First-principles data

Crystal & Symmetry & Theory & Remark & Bulk over shear modulus & Longitudinal sound speed [km/s] & Transverse sound speed [km/s] & Mean sound speed [km/s] & Debye temperature [K] & Minimum lattice thermal conductivity [W/(m K)] \\
\hline
La2Ga3Si & P-6m2, hexagonal & DFT (r2SCAN) & metallic, and in good metals electrons carry most of the heat & 1.31 & 5.05 & 3.10 & 3.42 & 357 & 0.77 \\